Compound & Symmetry & System & Method & Remark & Result & lab value \\
\hline
Ca3ZnO4 & Cmmm & -0.8% strain applied along the [001] axis & PBEsol & - & minimum optical phonon frequency ω_min at the Γ point (imaginary modes negative) -60.10 1/cm; average high-frequency dielectric constant 4.257; polarization-averaged long-wavelength refractive index 2.063 & - \\
Sr3PtHfSnO9 & P2_1/c & - & HSE06 & - & calculated direct band gap 3.01 eV & - \\
Y2IrAu & Fm-3m & - & r2SCAN & - & interband imaginary permittivity ε″ at 3 eV 9.8; interband imaginary permittivity ε″ at 5 eV 11 & - \\
CdZnSeS & P3m1 & - & r2SCAN & - & largest longitudinal piezoelectric stress constant 0.33 C/m²; maximum longitudinal piezoelectric coefficient d33* 8.5 pC/N; maximum shear piezoelectric coefficient d 15.9 pC/N; hydrostatic piezoelectric strain coefficient (magnitude) 0.6 pC/N; effective g33 along the optimum direction 94.1 mV m/N; square of the maximum thickness-mode electromechanical coupling factor 1.5 % & - \\
C9H11BBrF4FeO2Sb & P-1 & - & r²SCAN+rVV10 & - & enthalpy of formation -0.72 eV atom⁻¹ & - \\
PbH2CdO2Cl2 & P3m1 & - & revM06 & - & calculated electronic band gap 5.04 eV & - \\
Ba2YAlSe5 & P-1 & K on Ba's site, site 2i at 0.13 0.48 0.29 & r²SCAN+rVV10 with HSE06 band edges & further charges may be stable & number of unpaired spins in charge state 0 1; number of unpaired spins in charge state -1 0.00 & - \\
B2 MgLa & Pm-3m & - & GW (G0W0 from PBE) & - & calculated electronic band gap 0.00 eV & band gap = 0 eV (a metal, no gap) \\